Computed values

crystal; space group; case; method; remark; CBM effective mass [m_0]
trigonal Pb3Hg2Zn3S8; P3m1; -; PBEsol; -; 0.57
triclinic MgBeSn2P2As2; P1; -; r²SCAN; doubtful; 0.24
Cs3NbO4; Imm2; +1.5% biaxial strain in the (001) plane, other dimensions held; r²SCAN; -; 0.55